First-principles data

| Compound | Space group | Case | Functional | Remark | Largest lasting moment of a d shell in the paramagnet [μB] | Largest instantaneous moment of a d shell [μB] |
|---|---|---|---|---|---|---|
| CrNiP(010) surface | Pnma, No. 62 | 5.2 Å slab | PBEsol+DMFT | not the ground state | 3.705 | 3.898 |